Calculated properties

Formula	Space group	Functional	Result
WMoGe2Si2	Amm2	OFR2	volume of the unit cell 169.6 Å³; number of formula units Z 2
3C-silicon carbide	-	MEAM (force field)	unit cell volume 82.85 Å³; number of formula units Z 4
NiCuO2	P63/mmc, no. 194	r2SCAN meta-GGA	unit cell volume 82.56 Å³; number of atoms in the cell 8
W4Cu6S11	P3m1, no. 156	HSEsol	unit cell volume 487.2 Å³; number of atoms in the cell 21